r²SCAN predicts that trigonal La2Th [P-3m1] has a volume of the conventional unit cell (3 atoms) of 105.8 Å³. GGA-PBEsol predicts that orthorhombic HfSi6C7 [Imm2] has a unit cell volume of 308.5 Å³ and a number of formula units Z of 2. r²SCAN gives triclinic Nb3Cr2In [P-1] a conventional cell volume (72 atoms) of 1221 Å³ and a volume per atom of 16.96 Å³. PET-MAD-S 1.6 (machine-learned potential) gives rhombohedral CdTl4Sb4S [R3m] a cell volume (hexagonal axes) of 1052 Å³, a number of atoms in the cell of 30 and a volume per atom of 35.07 Å³. r²SCAN predicts that hexagonal Cu2Al [P6122] has a cell volume (Z = 6) of 221.6 Å³. r²SCAN gives tetragonal LaNi2P2 [I4/mmm] a conventional cell volume (Z = 2) of 154.4 Å³. HSE gives rhombohedral Ca2Pt3Cu [R-3m] a volume of the conventional unit cell (hexagonal axes) of 328.1 Å³, a number of formula units Z of 3 and a volume per atom of 18.23 Å³. HISS gives orthorhombic Sr2Bi2O7 [Imma] a unit cell volume (44 atoms) of 646.1 Å³. r2SCAN+rVV10 gives tetragonal Ba3Mn2Cu4As2Te4 [I4/mmm] a unit cell volume (Z = 2) of 738.0 Å³. r2SCAN+rVV10 gives orthorhombic LiMg2InS4 [Pmn21] a unit-cell volume (16 atoms) of 360.8 Å³. GGA-PBEsol predicts that Zn3SeTe2 [Imm2] has a unit cell volume of 311.6 Å³, a number of atoms in the cell of 12 and a volume per atom of 25.96 Å³. r²SCAN gives hexagonal CsBeSb [P-6m2] a unit-cell volume of 96.91 Å³ and a number of formula units Z of 1. r2SCAN+U predicts that monoclinic RaCuFeF7 [C2] has a volume of the conventional unit cell of 546.0 Å³ and a number of formula units Z of 4. SevenNet-l3i5 (machine-learned potential) gives SrZrI2 [P-3m1] a unit cell volume (Z = 1) of 119.9 Å³. r2SCAN+U+rVV10 gives monoclinic VMoCl4 [P2/c] a volume of the unit cell of 288.4 Å³, a number of atoms in the cell of 12 and a volume per atom of 24.03 Å³. GGA-PBEsol predicts that orthorhombic CdCu [Amm2] (remark: doubtful) has a volume of the conventional unit cell of 66.37 Å³ and a number of atoms in the cell of 4. r2SCAN+U predicts that rhombohedral Cs2MnNb6Cl18 [R-3] has a cell volume V (hexagonal axes) of 1968 Å³ and a number of atoms in the cell of 81. CHGNet 0.3.0 (machine-learned potential) gives rutile HfO2 a cell volume of 76.33 Å³, a number of atoms in the cell of 6 and a volume per atom of 12.72 Å³. TM predicts that tetragonal AuCu2VSe4 [P-42m] has a volume of the unit cell (Z = 1) of 178.0 Å³. HSE predicts that tetragonal Co2PtPd [P4/mmm] (remark: doubtful: the cell isn't fully relaxed) has a unit cell volume of 56.75 Å³ and a number of formula units Z of 1. SG4 predicts that BaHOI [P63mc] has a cell volume (8 atoms) of 203.6 Å³. r²SCAN predicts that Y3Zn [Immm] has a unit cell volume of 222.2 Å³ and a number of formula units Z of 2. r2SCAN+rVV10 gives Rb2KYBr6 [P42/m] a volume of the conventional unit cell of 675.8 Å³ and a number of atoms in the cell of 20. MACE-MPA-0+D3(BJ) (machine-learned potential) gives triclinic Ca2AlGaO5 [P1] a cell volume V (18 atoms) of 212.7 Å³.